Simulation summary

| Compound | Space group | Functional | Remark | Result |
|---|---|---|---|---|
| TaO$_2$(100)/LiPd(0001) interface | - | r²SCAN+rVV10 | - | work per unit area to separate the interface into two free surfaces 1.75 J/m²; closest atomic contact across the interface 1.84 Å |
| Ba$_3$Pd$_4$Ag$_2$ | C2/m | DFT-r2SCAN | - | ε$_2$ at 3 eV excluding the intraband (Drude) term 9.2; ε$_2$ at 5 eV excluding the intraband (Drude) term 3.9 |
| P63/mmc Nb2AlC(0001) on P63/mmc MnTe(0001) | - | r²SCAN+rVV10 | - | closest atomic contact across the interface 2.77 Å; interface dipole potential -0.652 eV |
| Ce2HfSe5 | Pnma | DFT-r2SCAN | - | net magnetization 0.25 μB/atom |
| NiIrS$_4$ | P2$_1$/c | DFT-r2SCAN | - | mean atomic volume 15.5 Å³ per atom |
| sylvanite (AgAuTe$_4$) | - | revPBE | the same as without the splitting, since it is a metal in revPBE | maximum phonon frequency at Γ with the non-analytical term correction 161 1/cm |
| Ti$_4$AlSi$_7$ | I$\bar{4}$m2 | derived from VASP (r²SCAN) and from the RPA on formation and cohesion (on r²SCAN's orbitals) | - | RPA formation energy minus that of the density functional 0.065 eV/atom |
| Cd2MgO3 | Cmc21 | DFT-r2SCAN | - | mean atomic volume 14.7 Å³ per atom |